Computed values

With PET-OMat-S (machine-learned potential), we obtain for Ag3Sn (#139) a cell volume V of 155.6 Å³ and a number of atoms in the cell of 8.